Simulation summary

| Formula | Space group | System | Theory | Remark | Magnetic moment [μB per atom] |
|---|---|---|---|---|---|
| tetragonal MoCs2OBr5 | No. 107 | - | DFT-PBEsol | - | 0.11 |
| LaMn2GeSi | I4mm | +1.5% biaxial strain in the (001) plane, other dimensions held | DFT-PBEsol | - | 0.72 |
| orthorhombic AgBa2O3 | No. 71 | - | DFT-PBEsol | - | 0.00 |
| YSc4Si4 | P212121 | - | DFT-r2SCAN | - | 0.14 |
| Ni3RuPt | P-1 | - | DFT-r2SCAN | - | 0.68 |
| orthorhombic FeVTi | No. 63 | - | DFT-r2SCAN | - | 0.00 |
| monoclinic GeMo2O8 | No. 13 | - | DFT-HSE06 | - | 0.00 |
| TlAg3F7 | Cm | - | DFT-r2SCAN | - | 0.09 |
| monoclinic VBr2·2H2O | No. 12 | - | r2SCAN+U+rVV10 | - | 0.00 |
| orthorhombic Co4YbBaO7 | No. 33 | - | r2SCAN+U | - | 0.00 |
| tetragonal NbTiO4 | No. 119 | under +4.5% shear between [100] and [001] | SCAN | - | 0.13 |
| Zn2PbSiP4 | I-4 | - | DFT-r2SCAN | - | 0.00 |
| hexagonal Nb3AsTe3 | No. 176 | - | DFT-r2SCAN | - | 0.00 |
| orthorhombic InZnAu5 | No. 63 | - | DFT-r2SCAN | - | 0.00 |
| monoclinic Pd9Rb3Ge4Si2 | No. 8 | - | DFT-r2SCAN | - | 0.00 |
| rhombohedral ZrB | No. 166 | - | r2SCAN+rVV10 | - | 0.00 |
| monoclinic Co3Fe6SiGe2 | No. 12 | - | DFT-r2SCAN | - | 1.76 |
| cubic Sn4AsSe3 | No. 221 | - | r2SCAN+rVV10 | - | 0.00 |
| tetragonal VNb7 | No. 139 | - | DFT-r2SCAN | - | 0.00 |
| HgBeSe2 | I-42d | - | DFT-r2SCAN | - | 0.00 |
| C2H6O6P2Pu | P21/c | - | r2SCAN+rVV10 | - | 0.24 |
| tetragonal (NH4)3KCu2Cl8·4H2O | No. 81 | - | r2SCAN+rVV10 | - | 0.05 |
| Ti3V2Ga3 | Immm | - | DFT-r2SCAN | - | 0.00 |
| Ag16RhB15O32 | P1 | - | r2SCANh | the magnetic order is undecided | 0.03 |